First-principles data

Within r2SCAN, Sr₂Rh₄Sn₃As (space group P4̄m2) is found to have a magnitude of e²qQ/h at the As site of 67.2 MHz and a max. NQR freq. (As) of 33.6 MHz.

Within r2SCAN+rVV10, ordered CdTe₀.₈₇₅Se₀.₁₂₅ (space group F4̄3m) is found to have an elastic constant C11 of 54.3 GPa, an elastic constant C12 of 38.5 GPa and an elastic constant C44 of 19.6 GPa.

Within PBEsol, La substituting for Lu in LuMoO4 (space group C2/c) (1 in 4) is found to have an electronic DOS in a window of about ±0.4 eV centered on the Fermi energy of 0.325 states/eV per atom, a spin polarization near the Fermi level of 68.30 %, a total spin moment m_s of the cell of 3.895 Bohr magnetons and a largest on-site spin moment of 0.432 Bohr magnetons.

Within r2SCAN, the (110) facet of La₂Pd₂In (space group P4/mbm) (La-terminated, with 2 In beneath) is found to have an electron work function of 3.03 eV.

Within r2SCAN, the neutral Hᵢ defect in PtZn₃ (space group Pm3̄m) (32-atom cell) is found to have an electronic DOS in a window of about ±0.4 eV centered on the Fermi energy of 0.243 states/eV per atom.

Within r2SCAN, KSCN (space group Pbcm) is found to have a band gap pressure coefficient of -64.2 meV/GPa, a computed dE_g/d ln V of 1.16 eV, a computed rate of change of the minimum vertical gap with the natural logarithm of volume of 1.61 eV and a hydrostatic bulk modulus of 18.0 GPa.

Mobile electrons in BaDy₂PdO₅ (space group P4/mbm) was studied in HSE06, where its S (300 K, doping 1e+18 cm⁻³) equals -723 μV/K, its S (300 K, doping 1e+19 cm⁻³) equals -525 μV/K, its S (300 K, doping 1e+20 cm⁻³) equals -327 μV/K and its S (300 K, doping 1e+21 cm⁻³) equals -138 μV/K.

Within HSE06, InHf₃F₁₅ (space group R3̄c) is found to have an electronic part of the relative permittivity (ε_el) of 2.44, a refractive index (RI) of 1.56, a birefringence of 0.001, a below-gap reflectance of 0.048 and an electronic dipole polarizability of 18.0 Å³ per formula unit.

Mg3NiPd2In3 (space group P-62m) was studied in r2SCAN, where its hyperbolic spectral bandwidth Δ(ħω) equals 0.00 eV and its average interband ε₂ between 800 and 2500 nm equals 44.

Li₈SnPbO₈ (space group Amm2) was studied in G0W0+BSE, where its exciton binding energy (lowest direct state) equals 1.145 eV, its E_X (lowest bright state) equals 3.094 eV and its n at 589 nm including e–h interaction equals 1.933.

Within PET-MAD-S 1.6 (machine-learned potential), barium azide (space group Fddd) is found to have a lowest ω_opt(Γ) (< 0 if imaginary) of 53.52 cm^-1.

CsTlCaCl₆ (space group P312) was studied in HSE06, where its computed minimum direct band gap equals 3.80 eV, its computed band gap with SOC equals 3.79 eV and its computed lowest direct energy gap with spin–orbit effects equals 3.79 eV.

Within r2SCAN, lanthanum(III) molybdate (space group P4̄2₁m) is found to have an electron effective mass for density of states calculations of 2.3 m₀, an effective conduction band density of states (300 K) of 8.6e+19 per cm³, an energy offset of the second conduction band from the first of 0.20 eV, a hole effective mass m_p* of 26 m₀, a hole density-of-states effective mass of 24 m₀ and a valence-band effective DOS at 300 K of 3e+21 per cm³.

In experiments on Y2O3 (Ia-3), the static permittivity is 15 (approximate value). Within r2SCAN, Gd2S3-type yttria is found to have a static ε_r of 24.6.

Within r2SCAN, Hf₂Pt₃ (space group I4/mmm) is found to have an ε_2 at 0.5 eV excluding the intraband (Drude) term of 32, an ε_2 at 0.75 eV excluding the intraband (Drude) term of 22, an ε_2 at 1 eV excluding the intraband (Drude) term of 17, an ε_2 at 1.25 eV excluding the intraband (Drude) term of 22, an ε_2 at 1.5 eV excluding the intraband (Drude) term of 12 and an ε_2 at 2 eV excluding the intraband (Drude) term of 6.4.

Within r2SCAN, ScCuAgZn (space group F4̄3m) is found to have a shortest Cu–Zn bond length of 2.75 Å, a shortest Sc–Ag bond length of 2.75 Å and a shortest Sc–Cu bond length of 2.75 Å.

Si₃W₂C₂N₃ (space group R3m) (at 16 GPa) was studied in PBEsol, where its cell volume per atom equals 8.5 A^3/atom.

Within r2SCAN+U, Ra₂Cu₃O₄Cl₂ (space group I4/mmm) is found to have a ⟨q_Bader⟩(Ra) of 1.64 e, a ⟨q_Bader⟩(Cu) of 1.10 e, a ⟨q_Bader⟩(O) of -1.23 e and a ⟨q_Bader⟩(Cl) of -0.84 e.

Within HSE12s, Zr2NiZn (space group P4/mmm) is found to have an electronic DOS in a window of about ±0.2 eV centered on the Fermi energy of 0.941 states/eV per atom and a mean Fermi speed of 2.930 10⁵ m/s.

LaCu₂BiO₂Se₂ (space group P4mm) (+0.5% biaxial strain in the (100) plane) was studied in HSE06, where its lowest ω_opt(Γ) (< 0 if imaginary) equals 35.30 cm^-1.

Within r2SCAN, the 119Sn Mössbauer effect in Sn₁₅Os₃O₁₄ (space group Cm) is found to have a site-averaged isomer shift δ_IS (CaSnO₃ or SnO₂ reference) of 1.75 mm/s.

Within RPA+ on r2SCAN's orbitals, diffusion of O-site Cl via O vacancies in STO (tetragonal, 3+ charge state) (remark: The guest and the vacancy have formal charges of one sign, so they may repel, and be kept together only by the definition; this method missed its lab check) is found to have an energy barrier for migration in three dimensions of 0.62 eV.

CdZn2HgSeTe3 (space group Cm) (+2% biaxial strain in the (001) plane) was studied in HSE06, where its lowest ω_opt(Γ) (< 0 if imaginary) equals 28.27 cm^-1.

TaAg₂Cu₃ (space group P4mm) (at 16 GPa) was studied in TM, where its cell volume per atom equals 13.1 A^3/atom.

Within r2SCAN+rVV10, Rb₂AuCdO (space group P2₁/m) is found to have an unscreened Drude plasma frequency ħω_p of 2.97 eV, a lowest principal unscreened plasma frequency of 0.73 eV, an energy of the lowest plasmon mode of 2.42 eV, a transparency bandwidth above the plasmon resonance of 0.00 eV, a solar absorptance α_s (opaque) of 64 % and a T_vis of a 10 nm film of 73 %.

Within r2SCAN, CaLa₂F₈ (space group C2/m) is found to have a cell volume per atom of 13.4 A^3/atom.

Within r2SCAN+U shifted to the HSE06 gap, Mg₁₄NiCrO₁₆ (space group Pmmm) is found to have a n_a(589 nm) of 1.78, a b-axis refractive index at 589 nm of 1.75 and a refractive index n in the crystallographic c direction at λ = 589 nm of 2.29.

CdGeO₂ (space group Cm) was studied in rev-vdW-DF2 (remark: doubtful: it relaxed to a cell whose proportions differ from the given one's by over 8%), where its directionally averaged hole effective mass (harmonic mean) equals 0.913 m₀.

Within r2SCAN, MnCo2Ga4 (space group Cmmm) is found to have a maximum local magnetic moment of 3.33 Bohr magnetons, a μ_0M_s of 0.00 T, a Fermi-level spin polarization magnitude of 0.00 % and a min(E_non-FM) − E_FM of -24 meV per magnetic atom.

Within r2SCAN, ordered TiGe₁.₅Si₀.₅ (space group Pmma) is found to have a resistivity ρ at 300 K of 23.0 micro-ohm cm.

Within r2SCAN, SrP2 (space group P21/c) (at 300 K) is found to have a 3rd-order/2nd-order force ratio in percent for thermal displacements with classical statistics of 21, a percentage contribution of four-phonon processes to the scattering of heat-carrying phonons of 5 and a percentage contribution of tunneling to thermal conductivity of 11.

When ZnSnO3 (R3c) is measured, the band gap is 3.4 eV. Within HSE06, LiNbO3-type zinc metastannate (space group R3c) is found to have a computed largest energy gap near the Fermi level of 3.198 eV and a computed gap between the highest occupied and lowest unoccupied levels of 3.198 eV.